{"formula": "PrMnO4 (1 1 0) surface", "sg": "I41/amd", "case": "slab: large", "xc": "the study of adsorption in HSE06 (starting from r2SCAN's structures)", "HSE06 adsorption energy of OH [eV]": 2.012}